Simulation summary

Ru₆Hf₅Mg (space group #71) by DFT-r2SCAN → ρλ along the worst axis 16.8 ×10⁻¹⁶ Ω m²
ZrNbO4 (space group C2/m) by DFT-r2SCAN → elastic shear modulus 50 GPa, Young's modulus E 137 GPa